Computed values

We ran r²SCAN+rVV10 on Ca3LaSe4 in Cmmm and found that its worst-axis ρ0λ is 36.3 ×10⁻¹⁶ Ω m².
When Al1 Au3 V12 in Pmmm is calculated with r²SCAN, the worst-axis ρ0λ is 37.1 ×10⁻¹⁶ Ω m².